Calculated properties

formula  space group  theory  ratio of absorption cross-section to particle volume for a small sphere suspended in water at wavelengths of 400 to 700 nm [μm²/μm³]  ratio of absorption cross-section to particle volume for a small sphere suspended in water at wavelengths of 700 to 1350 nm [μm²/μm³]
Co2Ti3V  P4/mmm, #123  r²SCAN  9.3  4.5
Cu4PtY  F-43m, #216  r²SCAN  17  7.4
As4Ca2IrPd3  P-4m2, #115  r²SCAN  26  5.5
SrRh3Cu2  P6/mmm  r²SCAN  17  3.3
AuNb6Pt  Pm-3, #200  r²SCAN  9.7  2.9
Co5FeGa4  P4/mmm, #123  r²SCAN  15  5.9
AgLaYZn  P4mm, #99  r²SCAN  22  6.0
AuHfNb2  P4mm, #99  r²SCAN  14  4.3
La2PdPt4Zn3  P-4m2  r²SCAN  17  5.4
Pd3Cu2Ag  P4/mmm  r²SCAN  21  5.3
O5PPt  C2/c, #15  r²SCAN  4.2  13
Mg3Rh4Sn4  Immm, #71  r²SCAN  17  5.7
InNiPdTi  F-43m, #216  r²SCAN  12  6.7
Al3Ca2Ni2  C2/m, #12  r²SCAN  21  6.9
CePd2Si2  I4/mmm, #139  r²SCAN  25  5.5
Mn5V4W  P4/mmm, #123  r²SCAN  9.9  5.8
Tb3Ag3Ga8  Immm  r²SCAN  10  3.6
Ag3Ba2InSn4  P-4m2, #115  r²SCAN  16  7.8
Pd2PtW  P4mm, #99  r²SCAN  10  3.6
Ge4Pt2Rh  C2/m, #12  r²SCAN  13  3.9
NOZr4  C2/c, #15  r²SCAN  17  5.5
Ga4LaRhRu2  R-3m, #166  r²SCAN  16  6.3
Ni2RhPt  I-4m2  r²SCAN  11  2.7
Fe2MnV  F-43m, #216  r²SCAN  11  4.3
Ga2LaRuZn  P4/mmm, #123  r²SCAN  13  6.0
In2N2Ti3Zr  P3m1, #156  r²SCAN  15  4.6
As2Cu3Sr  C2/m, #12  r²SCAN  14  8.2
ordered Hf0.5Zr0.5Ga3  P4/mmm, #123  r²SCAN  14  3.1
IrSn4Y2  Amm2, #38  r²SCAN  13  6.3
Be9NbTa2  R-3m, #166  r²SCAN  13  4.9
Ca2LiPt4Si3  P-4m2, #115  r²SCAN  26  6.3
AlLaPt4Sc2  R-3m, #166  r²SCAN  22  3.2